Ti4Ru5Ni (P4/mmm)
functional: PBE
remark: another spin order may be lower
magnetic moment per formula unit: 1.43 μB

Na2BaSi2O6 (P21)
functional: r²SCAN
magnetic moment per formula unit: 0.00 μB

Ra8ZrTi7O24 (I4mm)
functional: r²SCAN
magnetic moment per formula unit: 0.00 μB

Mn4Rh3Te4 (Pmm2)
functional: r²SCAN
remark: the magnetic order is undecided
magnetic moment per formula unit: 9.09 μB

La2W2O7 (I41/a)
functional: r²SCAN+U
magnetic moment per formula unit: 4.00 μB

KLaAuAs (P4/mmm)
functional: r²SCAN+rVV10
magnetic moment per formula unit: 0.00 μB

BaTaO2F3 (P4/nmm)
functional: r²SCAN+rVV10
magnetic moment per formula unit: 0.00 μB

MnCu4Au (Cmmm)
functional: r²SCAN
magnetic moment per formula unit: 0.00 μB

KVCl3 (P63/mmc)
functional: PBE
magnetic moment per formula unit: 0.00 μB

TlI (P63/mmc)
functional: r²SCAN+rVV10
magnetic moment per formula unit: 0.00 μB

PdRuBr6 (C2/m)
functional: r²SCAN+rVV10
magnetic moment per formula unit: 0.00 μB

Mg6PdCu2 (I4/mmm)
functional: r²SCAN
magnetic moment per formula unit: 0.00 μB

NaLa2Zn5I2 (R-3m)
functional: r²SCAN
magnetic moment per formula unit: 0.00 μB

Fe2Co3Sn (C2/m)
functional: r²SCAN
magnetic moment per formula unit: 10.9 μB

CoCu2 (P-3m1)
functional: LDA
magnetic moment per formula unit: 1.36 μB

Ca2TiCrO6 (P4/mmm)
functional: WC
remark: another spin order may be lower
magnetic moment per formula unit: 1.99 μB